formula & symmetry & theory & r2SCAN+SOC band gap [eV] \\
\hline
PbF3 & Pmn21 & r2SCAN with spin-orbit coupling & 2.25 \\